DFT results

Ba2AgTeO6 (#225) was studied in r2SCAN meta-GGA, where its highest NQR line (O) equals 2.80 MHz.

Ra2CeIrO6 (#225) was studied in r2SCAN meta-GGA, where its highest NQR line (O) equals 1.26 MHz.

Li2Ca7TlN2 (#65) was studied in r2SCAN meta-GGA, where its highest NQR line (N) equals 0.268 MHz.

double perovskite Cs2CuSbBr6 was studied in r2SCAN+rVV10, where its highest NQR line (Br) equals 120 MHz.

AuRh2S4 (#227) was studied in r2SCAN meta-GGA, where its highest NQR line (S) equals 2.22 MHz.

Cs2RbIrBr6 (#225) was studied in r2SCAN+rVV10, where its highest NQR line (Br) equals 144 MHz.

Within r2SCAN+rVV10, Fr2DyAgCl6 (Fm-3m) is found to have a highest NQR line (Cl) of 5.65 MHz.

Within r2SCAN+rVV10, Rb2CdGeCl6 (#225) is found to have a highest NQR line (Cl) of 11.9 MHz.

Within r2SCAN+rVV10, CsLiNbCl6 (P-31c) is found to have a highest NQR line (Cl) of 8.08 MHz.